Simulation summary

Q: What does r2SCAN+rVV10 shifted to the HSE06 gap give for TlIBr2 [R-3m]?
A: The theoretical onset above band gap is 0.37 eV, the onset of direct absorption at 10 per μm is 2.74 eV, the direct absorption at 589 nm is 0.00 per μm and the efficiency of an ideal solar cell 0.5 μm thick by direct absorption is 8.2 %.

Task: estimate the r2SCAN shifted to the HSE06 gap result for KRaBiO4 [I4mm].
Answer: theoretical onset above band gap 0.43 eV, onset of direct absorption at 10 per μm 2.99 eV, direct absorption at 589 nm 0.00 per μm and efficiency of an ideal solar cell 0.5 μm thick by direct absorption 6.5 %

Task: estimate the r2SCAN shifted to the HSE06 gap result for Mn4GeS8 [F222].
Answer: theoretical onset above band gap 0.10 eV, onset of direct absorption at 10 per μm 1.49 eV, direct absorption at 589 nm 12 per μm and efficiency of an ideal solar cell 0.5 μm thick by direct absorption 28.9 %

Q: What does r2SCAN+rVV10 shifted to the HSE06 gap give for KTlPuCl6 [P-31c]?
A: The theoretical onset above band gap is 0.08 eV, the onset of direct absorption at 10 per μm is 4.53 eV, the direct absorption at 589 nm is 0.00 per μm and the efficiency of an ideal solar cell 0.5 μm thick by direct absorption is 17.5 %.

Q: What does r2SCAN+rVV10 shifted to the HSE06 gap give for CmPoBr [P4/nmm]?
A: The theoretical onset above band gap is 0.40 eV, the onset of direct absorption at 10 per μm is 1.94 eV, the direct absorption at 589 nm is 15 per μm and the efficiency of an ideal solar cell 0.5 μm thick by direct absorption is 15.5 %.

Task: estimate the r2SCAN+rVV10 shifted to the HSE06 gap result for CdZn4Te4S [Imm2].
Answer: theoretical onset above band gap 0.16 eV, onset of direct absorption at 10 per μm 3.27 eV, direct absorption at 589 nm 0.55 per μm and efficiency of an ideal solar cell 0.5 μm thick by direct absorption 18.4 %

Q: What does r2SCAN+rVV10 shifted to the HSE06 gap give for La4MgTe7 [Cm]?
A: The theoretical onset above band gap is 0.88 eV, the onset of direct absorption at 10 per μm is 2.53 eV, the direct absorption at 589 nm is 4.4 per μm and the efficiency of an ideal solar cell 0.5 μm thick by direct absorption is 13.2 %.

Task: estimate the r2SCAN shifted to the HSE06 gap result for MgRuF6 [P-31c].
Answer: theoretical onset above band gap 0.08 eV, onset of direct absorption at 10 per μm 4.11 eV, direct absorption at 589 nm 0.00 per μm and efficiency of an ideal solar cell 0.5 μm thick by direct absorption 4.7 %

Q: What does r2SCAN shifted to the HSE06 gap + spin-orbit coupling give for BiTeI [P3m1]?
A: The theoretical onset above band gap is 0.02 eV, the onset of direct absorption at 10 per μm is 1.25 eV, the direct absorption at 589 nm is 29 per μm and the efficiency of an ideal solar cell 0.5 μm thick by direct absorption is 16.8 %.

Task: estimate the r2SCAN+rVV10 shifted to the HSE06 gap result for KCuUSe3 [Cmcm].
Answer: theoretical onset above band gap 0.25 eV, onset of direct absorption at 10 per μm 2.42 eV, direct absorption at 589 nm 0.00 per μm and efficiency of an ideal solar cell 0.5 μm thick by direct absorption 14.7 %

Task: estimate the r2SCAN shifted to the HSE06 gap result for MgIrTlH6 [P312].
Answer: theoretical onset above band gap 1.15 eV, onset of direct absorption at 10 per μm 4.25 eV, direct absorption at 589 nm 0.00 per μm and efficiency of an ideal solar cell 0.5 μm thick by direct absorption 0.7 %

Task: estimate the r2SCAN shifted to the HSE06 gap + spin-orbit coupling result for HfNI [R-3m].
Answer: theoretical onset above band gap 1.44 eV, onset of direct absorption at 10 per μm 3.55 eV, direct absorption at 589 nm 0.00 per μm and efficiency of an ideal solar cell 0.5 μm thick by direct absorption 3.2 %

Q: What does r2SCAN shifted to the HSE06 gap give for LiThAsO [P4/nmm]?
A: The theoretical onset above band gap is 0.19 eV, the onset of direct absorption at 10 per μm is 2.54 eV, the direct absorption at 589 nm is 6.7 per μm and the efficiency of an ideal solar cell 0.5 μm thick by direct absorption is 27.0 %.

Q: What does r2SCAN+rVV10 shifted to the HSE06 gap give for Nd4N2Te3 [Pnma] (remark: 4f levels left out)?
A: The theoretical onset above band gap is 0.55 eV, the onset of direct absorption at 10 per μm is 2.53 eV, the direct absorption at 589 nm is 2.9 per μm and the efficiency of an ideal solar cell 0.5 μm thick by direct absorption is 17.8 %.

Task: estimate the r2SCAN+rVV10 shifted to the HSE06 gap result for Na3Ac2UTe6 [C2/m].
Answer: theoretical onset above band gap 0.07 eV, onset of direct absorption at 10 per μm 3.49 eV, direct absorption at 589 nm 6.1 per μm and efficiency of an ideal solar cell 0.5 μm thick by direct absorption 28.5 %

Q: What does r2SCAN shifted to the HSE06 gap give for LiCuPa2S5 [Cmc21]?
A: The theoretical onset above band gap is 0.05 eV, the onset of direct absorption at 10 per μm is 1.01 eV, the direct absorption at 589 nm is 24 per μm and the efficiency of an ideal solar cell 0.5 μm thick by direct absorption is 20.5 %.

Task: estimate the r2SCAN+U shifted to the HSE06 gap result for Mo4O11 [P1].
Answer: theoretical onset above band gap 0.17 eV, onset of direct absorption at 10 per μm 1.11 eV, direct absorption at 589 nm 20 per μm and efficiency of an ideal solar cell 0.5 μm thick by direct absorption 17.3 %

Task: estimate the r2SCAN shifted to the HSE06 gap result for Bi4(BO3)4(O2) [P-1].
Answer: theoretical onset above band gap 0.26 eV, onset of direct absorption at 10 per μm 5.55 eV, direct absorption at 589 nm 8.3 per μm and efficiency of an ideal solar cell 0.5 μm thick by direct absorption 21.1 %

Task: estimate the r2SCAN shifted to the HSE06 gap + spin-orbit coupling result for Tl2PbGeS4 [P2_1/c].
Answer: theoretical onset above band gap 0.14 eV, onset of direct absorption at 10 per μm 2.63 eV, direct absorption at 589 nm 0.00 per μm and efficiency of an ideal solar cell 0.5 μm thick by direct absorption 16.3 %

Q: What does r2SCAN+U shifted to the HSE06 gap give for InGeMoO6 [P42nm]?
A: The theoretical onset above band gap is 0.34 eV, the onset of direct absorption at 10 per μm is 3.31 eV, the direct absorption at 589 nm is 0.00 per μm and the efficiency of an ideal solar cell 0.5 μm thick by direct absorption is 8.5 %.

Q: What does r2SCAN shifted to the HSE06 gap give for ordered Cs0.75Rb0.25Au [Pmmm]?
A: The theoretical onset above band gap is 0.89 eV, the onset of direct absorption at 10 per μm is 2.21 eV, the direct absorption at 589 nm is 7.9 per μm and the efficiency of an ideal solar cell 0.5 μm thick by direct absorption is 10.5 %.

Q: What does r2SCAN+U+rVV10 shifted to the HSE06 gap give for CoSbO2I [P2_1/m]?
A: The theoretical onset above band gap is 0.17 eV, the onset of direct absorption at 10 per μm is 3.34 eV, the direct absorption at 589 nm is 0.00 per μm and the efficiency of an ideal solar cell 0.5 μm thick by direct absorption is 5.8 %.

Task: estimate the r2SCAN shifted to the HSE06 gap result for LiLa2TcO6 [P21/c].
Answer: theoretical onset above band gap 0.06 eV, onset of direct absorption at 10 per μm 1.62 eV and efficiency of an ideal solar cell 0.5 μm thick by direct absorption 20.0 %

Task: estimate the r2SCAN shifted to the HSE06 gap result for SrGe3S4 [Pm].
Answer: theoretical onset above band gap 0.03 eV, onset of direct absorption at 10 per μm 2.11 eV, direct absorption at 589 nm 10 per μm and efficiency of an ideal solar cell 0.5 μm thick by direct absorption 31.3 %

Task: estimate the r2SCAN+U shifted to the HSE06 gap result for Ca2TaVO6 [P21/c].
Answer: theoretical onset above band gap 0.26 eV, onset of direct absorption at 10 per μm 2.96 eV, direct absorption at 589 nm 0.00 per μm and efficiency of an ideal solar cell 0.5 μm thick by direct absorption 4.4 %

Q: What does r2SCAN shifted to the HSE06 gap give for Cr2RuSe4 [P-1]?
A: The theoretical onset above band gap is 0.20 eV, the onset of direct absorption at 10 per μm is 1.22 eV, the direct absorption at 589 nm is 29 per μm and the efficiency of an ideal solar cell 0.5 μm thick by direct absorption is 18.5 %.

Task: estimate the r2SCAN+rVV10 shifted to the HSE06 gap result for KTlCu2Cl6 [R-3].
Answer: theoretical onset above band gap 0.08 eV, onset of direct absorption at 10 per μm 1.45 eV, direct absorption at 589 nm 33 per μm and efficiency of an ideal solar cell 0.5 μm thick by direct absorption 29.7 %

Task: estimate the r2SCAN+rVV10 shifted to the HSE06 gap result for CrAsSe3 [Pnma].
Answer: theoretical onset above band gap 0.33 eV, onset of direct absorption at 10 per μm 1.80 eV, direct absorption at 589 nm 25 per μm and efficiency of an ideal solar cell 0.5 μm thick by direct absorption 23.4 %

Task: estimate the r2SCAN+rVV10 shifted to the HSE06 gap result for Ba3CaU2S9 [P-3m1].
Answer: theoretical onset above band gap 0.23 eV, onset of direct absorption at 10 per μm 2.49 eV, direct absorption at 589 nm 0.00 per μm and efficiency of an ideal solar cell 0.5 μm thick by direct absorption 14.3 %

Task: estimate the r2SCAN+U+rVV10 shifted to the HSE06 gap result for MoSeCl3 [C2/c].
Answer: theoretical onset above band gap 0.06 eV, onset of direct absorption at 10 per μm 3.05 eV, direct absorption at 589 nm 0.00 per μm and efficiency of an ideal solar cell 0.5 μm thick by direct absorption 8.2 %

Task: estimate the r2SCAN shifted to the HSE06 gap result for RbTc2F11 [Ibam].
Answer: theoretical onset above band gap 0.01 eV, onset of direct absorption at 10 per μm 2.38 eV, direct absorption at 589 nm 0.00 per μm and efficiency of an ideal solar cell 0.5 μm thick by direct absorption 3.7 %

Q: What does r2SCAN shifted to the HSE06 gap give for RbUOsO6 [Imma]?
A: The theoretical onset above band gap is 0.28 eV, the onset of direct absorption at 10 per μm is 2.08 eV and the efficiency of an ideal solar cell 0.5 μm thick by direct absorption is 22.2 %.